DFT results

CaBeSi (P-6m2)
functional: r2SCAN with the coupling to phonons
Sommerfeld constant γ from r2SCAN: 3.46 mJ/(mol K²)

Tl2In (I4/mmm)
functional: r2SCAN with the coupling to phonons
Sommerfeld constant γ from r2SCAN: 6.23 mJ/(mol K²)

MoBeGa2 (I4/mmm)
functional: r2SCAN with the coupling to phonons
Sommerfeld constant γ from r2SCAN: 0.63 mJ/(mol K²)

CaC6 (P6/mmm)
functional: r2SCAN with the coupling to phonons
Sommerfeld constant γ from r2SCAN: 7.52 mJ/(mol K²)

Mg2IrH4 (C2/m)
functional: r2SCAN with the coupling to phonons
Sommerfeld constant γ from r2SCAN: 2.94 mJ/(mol K²)

ZrBeSi (P63/mmc)
functional: r2SCAN with the coupling to phonons
Sommerfeld constant γ from r2SCAN: 0.97 mJ/(mol K²)

LiAuSn (P63/mmc)
functional: r2SCAN with the coupling to phonons
Sommerfeld constant γ from r2SCAN: 3.10 mJ/(mol K²)

ZrTi2Tc2 (I4/mmm)
functional: r2SCAN with the coupling to phonons
Sommerfeld constant γ from r2SCAN: 15.82 mJ/(mol K²)

Li4RhH4 (I4/m)
functional: r2SCAN with the coupling to phonons
Sommerfeld constant γ from r2SCAN: 3.52 mJ/(mol K²)

Nb12SnGe3 (Fm-3)
functional: r2SCAN with the coupling to phonons
Sommerfeld constant γ from r2SCAN: 126.56 mJ/(mol K²)

Pd2AgH2 (I4/mmm)
functional: r2SCAN with the coupling to phonons
Sommerfeld constant γ from r2SCAN: 5.00 mJ/(mol K²)

half-Heusler ZrNiBi
functional: r2SCAN with the coupling to phonons
Sommerfeld constant γ from r2SCAN: 8.01 mJ/(mol K²)